{"formula": "ordered ScHf2As0.5P0.5", "sg": "Amm2", "case": "1:1 superlattice", "xc": "r2SCAN meta-GGA", "mean interatomic distance between phosphorus and its 9 nearest neighbouring atoms [Å]": 2.777}